monoclinic KS2AtO8 (space group C2/m)
functional: r2SCAN meta-GGA
energy offset between the first and second valence bands: 0.50 eV

monoclinic Sr2Pd3In2 (space group C2/m)
functional: r2SCAN meta-GGA
elastic constant C46: 0.4 GPa

Mg2NiIr3Si4 (space group P-4m2)
functional: r2SCAN meta-GGA
remark: metallic, and in good metals electrons carry most of the heat
K/G: 3.20
longitudinal elastic wave velocity (vl): 5.24 km/s
transverse speed of sound: 2.46 km/s
mean sound speed: 2.77 km/s
θD: 334 K
κ_min: 0.92 W/(m·K)

trigonal Ti2Se3S (space group P-3m1)
functional: r2SCAN+rVV10
elastic constant C11: 124 GPa
elastic constant C12: 27.8 GPa
elastic constant C13: 12.0 GPa
elastic constant C33: 38.8 GPa
elastic constant C44: 13.1 GPa
elastic constant C14: -3.8 GPa

tetragonal Ba2Cu2CoO2Se2 (space group I4/mmm)
functional: DFT (PBEsol)
elastic stiffness c13: 54.74 GPa
elastic stiffness c33: 97.38 GPa
elastic stiffness c44: 40.44 GPa
largest local spin magnetic moment μ_spin: 1.803 μ_B
Voigt-Reuss-Hill Poisson ratio ν_VRH: 0.285
polycrystalline longitudinal sound velocity: 4.316 km/s

MnP-type FeP (space group Pnma), (011) surface
functional: r2SCAN meta-GGA
work function φ: 5.18 eV

tetragonal PrRh2Ge2 (space group I4/mmm)
functional: r2SCAN meta-GGA
spectral width of the hyperbolic regime: 0.00 eV
average interband ε₂ between 800 and 2500 nm: 29

triclinic Mn3Fe4V6O24 (space group P-1)
functional: r2SCAN+U
bulk modulus K: 100 GPa